Calculated properties

## Al3Pt4La (R-3m)
r²SCAN results
incompressibility: 142 GPa

## LaCuIn (P-62m)
GGA-PBEsol results
incompressibility: 69 GPa

## ordered Mg0.75Hg0.25S (P-43m)
DFT-LDA results
incompressibility: 63 GPa

## ordered In0.4Ga0.6P0.4As0.6 (R3m)
PET-OMAD-S (machine-learned potential) results
incompressibility: 64 GPa

## AgPS3 (C2/m)
r²SCAN results
incompressibility: 17 GPa

## Ag5Pd2Sr4 (P2/m)
r²SCAN results
incompressibility: 44 GPa

## Ti5Sc3C8 (R-3m)
r²SCAN results
incompressibility: 219 GPa

## Pd3IrSc4 (P4/mmm)
GGA-PBEsol results
incompressibility: 135 GPa

## NbHfGe (I4/mmm)
r²SCAN results
incompressibility: 157 GPa

## AlLuYLaO6 (R3)
SevenNet-l3i5 (machine-learned potential) results
incompressibility: 150 GPa

## In2AuPd8 (C2/m)
r²SCAN results
incompressibility: 159 GPa

## PbTl4Te3 (I4/mcm)
r2SCAN+rVV10 results
incompressibility: 33 GPa

## CuFeP2O7 (P1)
r2SCAN+U results
incompressibility: 115 GPa

## Cu2Th (P6/mmm)
r²SCAN results
incompressibility: 102 GPa

## Rh3LaSi2 (Imma)
r²SCAN results
incompressibility: 176 GPa

## Mg3Si4O12 (Cc)
r2SCAN+rVV10 results
incompressibility: 71 GPa